## ScInBN3 [P-3m1]
PET-OMAD-S (machine-learned potential) results
cell volume: 116.2 Å³
number of formula units Z: 2
volume per atom: 9.683 Å³